1. Li2SiF6 (P-31m): optB86b-vdW volume of the conventional unit cell (9 atoms) 83.14 Å³